Compound	Symmetry	Method	Vibrational contribution to the entropy at 50 K [J/(mol K)]	Vibrational contribution to the entropy at 100 K [J/(mol K)]	Vibrational contribution to the entropy at 200 K [J/(mol K)]	Vibrational contribution to the entropy at 298 K [J/(mol K)]	Vibrational contribution to the entropy at 600 K [J/(mol K)]	Vibrational contribution to the entropy at 1000 K [J/(mol K)]
TiGe2O6	C2/c	DFT (r2SCAN)	10.8	39.6	103.5	160.2	288.0	394.2
LuInO₃	P6₃cm	DFT (r2SCAN)	8.5	30.0	74.0	110.5	187.5	248.5
Ti₃Ta₂C₄	C2/m	DFT (r2SCAN)	6.3	30.6	91.8	148.5	278.1	386.1
Na₆CaI₈	Fm-3m	r2SCAN+rVV10	147	332	566	710	969	1160
CuAlCr₄S₈	F-43m	DFT (r2SCAN)	15	74	214	326	553	727
BaRu₄Sb₁₂	Im-3	DFT (r2SCAN)	71	233	478	636	926	1142
BiPdSbO₆	P-31c	DFT (r2SCAN)	16.2	50.4	120.6	181.8	315.9	424.8
Na₂Sb₂(C₂O₄)F₆	C2/c	DFT (r2SCAN)	48	133	280	392	624	813
ordered CdTe₀.₅S₀.₅	P-4m2	r2SCAN+rVV10	17.4	37.4	66.0	84.4	118.6	143.8
Ba₂ScGaS₅	Cmc2₁	r2SCAN+rVV10	31.5	95.4	207.9	287.1	437.4	550.8
C10H12O14Y2	P-1	r2SCAN+rVV10	46	141	327	483	866	1231
ordered AlSb₀.₅As₀.₅	P-4m2	r2SCAN+rVV10	6.8	19.6	42.2	59.2	92.0	117.0
Ag₂Pt₃O₈	C2/m	DFT (r2SCAN)	34	91	195	285	480	638
K₂CuNbS₄	Fddd	r2SCAN+rVV10	40.0	107.2	208.8	279.2	412.0	512.0
MnC₁₀O₂N₈H₈	P-1	r2SCAN+rVV10	44	122	267	389	679	954
Nb₂B₃	Cmcm	DFT (r2SCAN)	1.5	11.0	40.0	69.0	139.0	198.5